Simulation summary

NiZn5 (space group P-62m) / r2SCAN / D(EF) 0.30 per eV per atom
Fe3Co2Pt3 (space group Immm) / r2SCAN / D(EF) 0.66 per eV per atom
Cr3Fe2Si2 (space group R3m) / r2SCAN / D(EF) 0.61 per eV per atom
Au2Zn2Al (space group Cmc21) / r2SCAN / D(EF) 0.20 per eV per atom
Ba2In4Sn3Ge (space group P-4m2) / r2SCAN / D(EF) 0.34 per eV per atom
Ca2MnPt3Ge4 (space group P-4m2) / r2SCAN / D(EF) 0.42 per eV per atom
Y2IrPd3Ge4 (space group P4mm) / r2SCAN / D(EF) 0.48 per eV per atom
Ca2In9Ga (space group P4/mmm) / r2SCAN / D(EF) 0.43 per eV per atom
Ca5Sn3 (space group P6_3/mcm) / r2SCAN / D(EF) 0.76 per eV per atom
CaAg11Zn (space group C2/m) / r2SCAN / D(EF) 0.29 per eV per atom
Ba2NiPtN (space group P4/mmm) / r2SCAN / D(EF) 0.31 per eV per atom
SrAg2SnSi (space group I4mm) / r2SCAN / D(EF) 0.30 per eV per atom
Rh2CuIn (space group Fm-3m) / r2SCAN / D(EF) 0.75 per eV per atom
VCo3Ni4 (space group I4/mmm) / r2SCAN / D(EF) 0.69 per eV per atom
Co5Ga4Ge (space group P4/mmm) / r2SCAN / D(EF) 0.34 per eV per atom
Ni4PdAlAs (space group P4/mmm) / r2SCAN / D(EF) 0.15 per eV per atom